DFT results

BaPtSb (P6₃/mmc) by r2SCAN+rVV10 → R(450 nm) 39 %, R(550 nm) 47 %, R(633 nm) 52 %, R(650 nm) 54 %